DFT-PBE run on Ag2 Sr1 (Fd-3m, No. 227) finished: unit cell volume (Z = 8) = 601.0 Å³
DFT-PBEsol run on Ge9 Pb1 (I-4m2, No. 119) finished: unit cell volume (Z = 2) = 489.8 Å³
DFT-r2SCAN run on Mg1 Na2 Te2 (Ibam, No. 72) finished: unit cell volume (20 atoms) = 624.0 Å³